First-principles data

We ran PBEsol on PbNiEr (F-43m) and found that its cell volume V is 258.0 Å³ and its number of atoms in the cell is 12.
When Hg4PtCl2 (I4/mmm) is calculated with r²SCAN+rVV10, the unit cell volume (14 atoms) is 397.0 Å³.
We ran LDA on lutetium monosilicide (Cmcm) and found that its conventional cell volume is 150.4 Å³ and its number of atoms in the cell is 8.
When GaRhNb6 (Pm-3) is calculated with PET-OMat-S (machine-learned potential), the cell volume (Z = 1) is 139.4 Å³.